Simulation summary

Task: estimate the HSE06 + SOC result for conduction electrons in CuIn4SbS8 [R3m].
Answer: 300 K Seebeck coefficient when doped to 1e+18 carriers per cubic centimeter -282 μV K⁻¹, 300 K Seebeck coefficient when doped to 1e+19 carriers per cubic centimeter -113 μV K⁻¹ and 300 K Seebeck coefficient when doped to 1e+20 carriers per cubic centimeter -29 μV K⁻¹